DFT results

When KSn2(AsO4)3 in R-3c is calculated with DFT (r2SCAN), the E above hull is 13 meV atom⁻¹, the E_coh is 4.39 eV/atom, the mass density is 4.17 g/cm3 and the E_form (SOC) is -1.604 eV/atom.
When a substitutional C impurity at the O site (CO) in non-crystalline LaAlO3 is calculated with hybrid DFT (HSE06) (remark: this method missed its lab check; a learned potential made the glass), the spread (1σ) across sites of the vertical defect level above E_v for charge +2 to +1 is 0.28 eV, the spread (1σ) across sites of the vertical defect level above E_v for charge +1 to +2 is 0.32 eV, the spread (1σ) across sites of the vertical defect level above E_v for charge +1 to 0 is 0.21 eV, the spread (1σ) across sites of the vertical defect level above E_v for charge 0 to +1 is 0.40 eV, the spread (1σ) across sites of the vertical defect level above E_v for charge -1 to 0 is 0.33 eV and the spread (1σ) across sites of the vertical defect level above E_v for charge -1 to -2 is 0.22 eV.
When a neutral Ag vacancy (VAg) (site 2 of 3) in Sc6IrAg5 in Immm (supercell size: 24 atoms) is calculated with DFT (PBEsol), the DOS within ~0.4 eV of E_F is 0.879 states/eV per atom.
We ran DFT (r2SCAN) on Mg6Pd3Ga in Cmc2_1 and found that its product of resistivity and electron mean free path along the least favourable axis is 20.4 ×10⁻¹⁶ Ω m².
When Ti2VMoN2 in Imm2 (-3% uniaxial strain along [001]) is calculated with DFT-LDA, the DOS within ~0.2 eV of E_F is 0.752 states/eV per atom.
We ran r²SCAN shifted to the HSE06 gap on Rb2La2CeO6 in C2/m and found that its direct absorption edge (α = 1 μm⁻¹) is 4.58 eV, its computed blueshift of the absorption onset from the bandgap is 0.26 eV, its direct absorption edge (α = 10 μm⁻¹) is 4.72 eV, its direct-transition absorption coefficient α(589 nm) is 0.00 per μm and its η_max of an ideal 0.5 μm thick solar cell (direct transitions only) is 0.0 %.
When KH3Cl4 in R-3c is calculated with DFT (r2SCAN), the one-dimensional rms displacement of K atoms at 298 K is 0.222 Å, the one-dimensional rms displacement of H atoms at 298 K is 0.249 Å and the one-dimensional rms displacement of Cl atoms at 298 K is 0.238 Å.
We ran r²SCAN+rVV10 on an orthorhombic SrSn(010)/cubic GaSb(111)A stack and found that its shortest nearest-neighbour distance across the interface is 2.77 Å and its dipole-induced potential shift at the interface is -2.45 eV.
When Sn5W8O22 in P6_3/m is calculated with r²SCAN+U, the number of electrons in occupied 2p states per O atom is 4.9 and the O 2p-band center vs. VBM (occupied states) is -4.16 eV.
We ran DFT-LDA on NaAgGaAlO4 in I-4 (remark: doubtful) and found that its m_h* (harmonic average over directions) is 2.314 m₀.
We ran r²SCAN+rVV10 on Ag3In2GaSe6 in C2 (remark: without LO-TO splitting) and found that its highest phonon wavenumber at q = 0 (without LO–TO splitting) is 248 1/cm.
We ran DFT (r2SCAN) on TiMo2Ga in Ama2 and found that its formation energy per atom is -0.3 eV/atom.
We ran r²SCAN shifted to the HSE06 gap on RbKTcF6 in P-31c and found that its direct absorption edge (α = 1 μm⁻¹) is 5.94 eV, its computed blueshift of the absorption onset from the bandgap is 1.50 eV, its direct absorption edge (α = 10 μm⁻¹) is 7.15 eV, its direct-transition absorption coefficient α(589 nm) is 0.00 per μm and its η_max of an ideal 0.5 μm thick solar cell (direct transitions only) is 0.0 %.
When indium(II) bromide in Pnna is calculated with r²SCAN+rVV10 and r²SCAN, the vibrational frequency with the highest IR intensity is 221 1/cm, the integrated intensity of the strongest infrared absorption band is 55.2 km/mol, the sum of infrared (IR) band intensities is 295 km/mol and the maximum polar-mode LO frequency ω_LO is 248 1/cm.
When CsRbNiH4 in I-4m2 is calculated with HSE06+BSE, the E_X (lowest bright state) is 1.591 eV.
When a cubic ZrO2(111)/tetragonal BaSe3(100) stack is calculated with r²SCAN+rVV10, the ideal work of separation (W_sep) is 0.72 J/m2, the shortest nearest-neighbour distance across the interface is 2.48 Å and the dipole-induced potential shift at the interface is -0.43 eV.